DFT results

When BiLaO₂I₂ (Pmma, No. 51) is calculated with optB86b-vdW, the E_form is -1.99 eV per atom.
When NiGa on AlAs(001) is calculated with r2SCAN with HSE06 band edges (remark: this method failed a lab check: a barrier's change between two contacts on one III–V crystal; this method failed a lab check: a barrier's change between two nitrides or other such compounds on Si or Ge), the electron injection barrier is 0.942 eV and the hole injection barrier is 1.05 eV.
We ran LDA on AuMgCa₂N (P4/mmm, No. 123) and found that its incompressibility is 76 GPa.
We ran r²SCAN on MoY₂O₆ (P4₂/mnm, No. 136) and found that its shear modulus μ is 69.5 GPa, its Young modulus is 184 GPa, its Poisson ratio (ν) is 0.32, its crystal density is 5.06 g/cm^3, its bulk modulus is 169 GPa and its universal anisotropy factor AU is 1.9.
When Ag₂LaGeSi (I4mm, No. 107) is calculated with HSE06, the lowest optical phonon frequency at Γ (imaginary shown as negative) is 87.61 1/cm.
We ran HSE06 on I-42d CuInSe2(110) on F-43m GaAs(110) (remark: this method missed its lab check) and found that its conduction-band offset (CuInSe₂ minus GaAs) is -0.81 eV.
When CaS₂O₃·6H₂O (P1̄, No. 2) is calculated with r2SCAN+rVV10, the density of states effective mass for electrons is 0.78 m₀, the electron effective density of states (Nc) at 300 K is 1.7e+19 per cm³, the energy distance from the lowest conduction band to the next is 0.17 eV, the valence-band hole effective mass is 45 m₀, the m*_DOS,h is 22 m₀ and the effective density of states for holes at T = 300 K is 2.6e+21 per cm³.
We ran r²SCAN on In₁₄Co₇Zr₉ (Fm3̄m, No. 225) and found that its mean Bader atomic volume of zirconium is 15.4 Å3, its mean Bader atomic volume of cobalt is 16.8 Å3 and its mean Bader atomic volume of indium is 23.6 Å3.
When Al₄NiPt₂Co (Cmmm, No. 65) is calculated with PET-OMat-S (machine-learned potential), the lowest optical phonon frequency at Γ (imaginary shown as negative) is 52.10 1/cm.
When Mo₅Ta₂Ti₅ (C2/m, No. 12) is calculated with r²SCAN, the ε″ (interband, 0.5 eV) is 120, the ε″ (interband, 0.75 eV) is 69, the ε″ (interband, 1 eV) is 46, the ε″ (interband, 1.25 eV) is 36, the ε″ (interband, 1.5 eV) is 31 and the ε″ (interband, 2 eV) is 26.
When Y₆GeSe₅ (C2/m, No. 12) is calculated with r²SCAN, the energy width ΔE of the hyperbolic window is 0.00 eV and the average interband dielectric loss factor ε″ over the 800–2500 nm band is 6.6.
When Pt₂B (P6₃/mmc, No. 194) is calculated with PBE, the length of lattice vector a is 2.940 Å and the c is 10.420 Å.
When Al₂PtBa (R3̄m, No. 166) is calculated with r²SCAN, the DOS at EF is 0.55 per eV per atom.
We ran r2SCAN+rVV10 on amorphous Ta44Hf32Y24 oxide (remark: a learned potential made the glass) and found that its Cahill-Watson-Pohl minimum thermal conductivity at T = 300 K is 0.85 W/(m·K), its high-temperature limit of the Cahill-Pohl minimum thermal conductivity is 0.94 W/(m·K), its P-wave velocity VP is 4.60 km s⁻¹ and its transverse sound velocity vt is 2.33 km s⁻¹.
We ran LDA on a Ga_B center (next to 2 As and 2 Sb) in B₅P₂As₂Sb (Imm2, No. 44) (1 out of 25) and found that its computed largest energy gap near the Fermi level is 0.278 eV and its computed ε(lowest unoccupied) − ε(highest occupied) is 0.278 eV.
When W₂TaS₂Se₄ (P3m1, No. 156) (pressurized to 4 GPa) is calculated with HSE06+D3(BJ), the computed band gap is 0.00 eV.
When a-(ZrO₂)₀.₆₃(ZnO)₀.₃₇ is calculated with r2SCAN+rVV10 (remark: a learned potential made the glass; this method failed its lab check; its conductivities tend to be low), the 100 K thermal conductivity by the Allen-Feldman (AF) method is 0.502 W/(m·K), the 150 K thermal conductivity by the Allen-Feldman (AF) method is 0.701 W/(m·K), the 200 K thermal conductivity by the Allen-Feldman (AF) method is 0.839 W/(m·K), the 250 K thermal conductivity by the Allen-Feldman (AF) method is 0.933 W/(m·K), the 400 K thermal conductivity by the Allen-Feldman (AF) method is 1.08 W/(m·K) and the 500 K thermal conductivity by the Allen-Feldman (AF) method is 1.12 W/(m·K).
When In₃Cu₈Y (R3m, No. 160) is calculated with r²SCAN, the electron-phonon coupling strength is 0.17, the relative contribution of the three lowest phonon branches to λ is 21 %, the superconducting transition temperature is 0.00 K, the superconducting critical temperature Tc (anisotropic calculation) is 0.00 K, the Sommerfeld constant γ including the electron-phonon factor (1 + λ) is 6.1 mJ/(K² mol of formula units) and the Fermi-level density of states g(EF) summed over spin is 0.18 per eV per atom.
We ran r²SCAN on GaZn₆Ca₁₂ (Im3̄, No. 204) and found that its minimum Zn–Zn interatomic distance is 2.53 Å, its Ca–Zn nearest-neighbor distance is 2.99 Å and its Ca–Ga nearest-neighbor distance is 3.56 Å.
We ran r2SCAN+rVV10 on IrBa (P6₃/mmc, No. 194) and found that its unscreened Drude plasma frequency ħω_p is 2.80 eV, its smallest principal Drude plasma energy ħω_p is 1.44 eV, its lowest plasmon frequency is 8.10 eV, its opaque-surface solar absorptance α_sol is 58 %, its light transmittance τv of a 10 nm layer is 40 % and its energy width ΔE of the hyperbolic window is 0.08 eV.
We ran r²SCAN on the (110) surface of MgNb2O6 (Pbcn) (ending in O over O and MgNb, from the bulk band edges) and found that its CBM depth below vacuum is 3.34 eV.
We ran r²SCAN on a dilute Al solute in ZrCu2Zn (Fm-3m) (remark: it replaces Zn) and found that its ΔH_sol at saturation is -0.12 eV and its relaxation volume ΔV_rel is 1.0 Å³ per solute atom.
When AlGa₅Zn₆ (C2/m, No. 12) is calculated with r²SCAN, the elastic tensor component C44 is 47.2 GPa, the elastic tensor component C55 is 46.1 GPa, the elastic tensor component C66 is 11.9 GPa, the elastic tensor component C15 is 11.6 GPa, the elastic tensor component C25 is -10.7 GPa and the elastic tensor component C35 is 2.1 GPa.
When an Y_Ca center in Ag₂Ca (Imma, No. 74) (1 out of 8) is calculated with r²SCAN, the length of lattice vector a is 4.635 Å, the b-axis length is 7.238 Å, the c is 8.184 Å, the mean distance between the dopant and its 16 nearest neighbours is 3.426 Å and the ΔV_atom/V_atom is -0.745 %.
We ran r2SCAN+rVV10 on hexagonal WN (101̄0) deposited on orthorhombic LaYO₃ (100) and found that its shortest interfacial contact distance is 1.93 Å and its interface dipole potential step ΔV is 1.75 eV.
We ran r²SCAN on Nb₂KN₃ (R3̄m, No. 166) and found that its shear modulus μ is 104 GPa and its Young modulus is 262 GPa.
When V12Co3Ni (Pmmm) is calculated with r²SCAN, the ε″ (interband, 0.5 eV) is 112, the ε″ (interband, 0.75 eV) is 78, the ε″ (interband, 1 eV) is 66, the ε″ (interband, 1.25 eV) is 63, the ε″ (interband, 1.5 eV) is 61 and the ε″ (interband, 2 eV) is 41.
We ran PBEsol on V₂ZrO₆ (Cm, No. 8) (moments aligned in the same direction) and found that its length of lattice vector a is 9.650 Å, its b-axis length is 3.602 Å, its c is 6.563 Å, its crystal density is 4.799 g/cm^3 and its average nearest-neighbor distance ⟨dNN⟩ is 1.855 Å.
We ran r2SCAN+rVV10 on C₂₂H₁₈N₄O₆ (P1̄, No. 2) and found that its energy above the convex hull is 272 meV per atom, its cohesion energy is 5.15 eV per atom and its crystal density is 1.58 g/cm^3.
When wurtzite CdTe is calculated with HSE06 + spin-orbit coupling, the thermoelectric power of the undoped crystal parallel to the a axis at 900 K is -514 uV/K and the c-axis Seebeck coefficient αc (undoped, T = 900 K) is -562 uV/K.
We ran r²SCAN on CoMg₄Y₉ (P6₃/mmc, No. 194) and found that its incompressibility is 45 GPa.
We ran r²SCAN on Sn₂IrLa (Immm, No. 71) and found that its elastic tensor component C44 is 47.3 GPa, its elastic tensor component C55 is 17.9 GPa and its elastic tensor component C66 is 41.8 GPa.